orthorhombic Cu4Ni3Ir (Cmm2) was studied in HSE06 hybrid DFT (remark: another spin order may be lower), where its net magnetic moment equals 3.19 μB/formula unit.

cubic Tl2LuLi (F-43m) was studied in r2SCAN meta-GGA, where its net magnetic moment equals 0.00 μB/formula unit.

Na2FeInO4 (Pmm2) was studied in r2SCAN meta-GGA, where its net magnetic moment equals 0.00 μB/formula unit.

Within r2SCAN meta-GGA, monoclinic Co4BP3 (Pm) is found to have a net magnetic moment of 0.00 μB/formula unit.

Within r2SCAN meta-GGA, CaZnSn (P-6m2) is found to have a net magnetic moment of 0.00 μB/formula unit.

Sr3SeO6 (R-3) was studied in r2SCAN meta-GGA, where its net magnetic moment equals 0.00 μB/formula unit.

tetragonal Pd2Y2O5 (P4_2/m) was studied in r2SCAN meta-GGA, where its net magnetic moment equals 0.00 μB/formula unit.

cubic Sn4Ni5Co3V4 (P-43m) was studied in DFT (PBE), where its net magnetic moment equals 0.27 μB/formula unit.

Within r²SCAN+rVV10, PtGaSe (P213) is found to have a net magnetic moment of 0.00 μB/formula unit.

monoclinic disodium trititanate (P2_1/m) was studied in r²SCAN+U, where its net magnetic moment equals 0.00 μB/formula unit.

orthorhombic NiSc3Si2 (Pnma) was studied in r2SCAN meta-GGA, where its net magnetic moment equals 0.00 μB/formula unit.

tetragonal CuLuSb2 (P4/nmm) was studied in r2SCAN meta-GGA, where its net magnetic moment equals 0.00 μB/formula unit.